When C₆HN₂OS₄ (Fdd2, No. 43) is calculated with r2SCAN+rVV10, the width of hyperbolic range is 0.06 eV and the mean interband ε2 from 800 to 2500 nm is 0.70.
We ran r2SCAN+U+rVV10 shifted to the HSE06 gap on CdI2-type VI2 (P-3m1) and found that its refractive index at long wavelengths is 2.15, its electronic permittivity is 4.60, its refractive index at 589 nm is 2.22, its birefringence at long wavelengths is 0.077, its birefringence at 589 nm is 0.092 and its Abbe number is 21.
When LiSmSi (Pnma) is calculated with vdW-DF-cx, the density is 5.06 g/cm³, the energy above competing phases is 13 meV/atom and the states at Fermi level is 0.22 per eV per atom.
When YMg₇Cu₅ (Imm2, No. 44) is calculated with DFT (r2SCAN), the width of hyperbolic range is 0.00 eV and the mean interband ε2 from 800 to 2500 nm is 55.
When MnWO₃ (R3̄, No. 148) is calculated with r2SCAN+U (remark: has imaginary modes), the most imaginary phonon frequency is -207 cm-1 and the highest phonon frequency is 677 cm-1.
When Ba3Pt8Ga (R3m) is calculated with DFT (r2SCAN), the states at Fermi level with spin-orbit coupling is 0.32 per eV per atom.
When Ba₅SnS₆ (C2/m, No. 12) (-3% biaxial strain parallel to (100)) is calculated with DFT-PBEsol, the mean in-plane stress, positive in tension is -2.189 GPa.
When a Ca₂InNbO₆(010) slab (P2₁/c, No. 14) (O termination above O) is calculated with DFT (r2SCAN), the filled surface states above valence top is 0.54 eV, the empty surface states below conduction bottom is 0.64 eV and the tensile surface stress averaged over directions is -0.1 N/m.
When LaRh(010) on ScAuSn(100) is calculated with r2SCAN+rVV10 (remark: this method failed a lab check: work of separation), the work of separation is 1.66 J/m².
When La₃O₄Br (Cmcm, No. 63) is calculated with hybrid DFT (HSE06), the calculated least direct gap is 5.29 eV and the calculated band gap with spin-orbit coupling is 5.26 eV.
When Rb₃CeNp₂S₆ (C2/m, No. 12) is calculated with r2SCAN+rVV10 shifted to the HSE06 gap, the calculated onset above band gap is 0.25 eV, the onset of direct absorption at 10 per μm is 2.32 eV, the direct absorption at 589 nm is 3.5 per μm and the efficiency of an ideal solar cell 0.5 μm thick by direct absorption is 21.8 %.
When Y₃AgGeS₇ (P6₃, No. 173) (temperature: 600 K) is calculated with DFT (r2SCAN), the median free path (heat carriers) is 6.9 nm, the median speed (heat carriers) is 2.3 km/s and the median lifetime (heat carriers) is 3.3 ps.